First-principles data

FeMo3O6 [R3, rhombohedral]; r²SCAN+U; magnetization M 0.00 μB per atom
Sc4Ta2W2Co11 [R-3m, rhombohedral]; DFT (r2SCAN); magnetization M 0.00 μB per atom
Cs3Mn2I8 [R-3m]; r²SCAN+U+rVV10; magnetization M 0.69 μB per atom
Sc2CrAuC [Cmmm], spins 120° spiral; DFT (PBEsol); magnetization M 0.00 μB per atom
La2HfO4 [P63/mmc]; DFT (r2SCAN) (remark: the magnetic order is undecided); magnetization M 0.05 μB per atom
CrNi6Pb [P4/mmm, tetragonal]; DFT (LDA); magnetization M 0.22 μB per atom
Mn3Ta2O8 [I4_1/a, tetragonal]; r²SCAN+U; magnetization M 0.00 μB per atom
WPt12Sn3 [P4/mmm]; DFT (r2SCAN); magnetization M 0.06 μB per atom